When a VNi3/AlN(10-10) stack is calculated with r2SCAN, the γ_int is 2.15 J m⁻².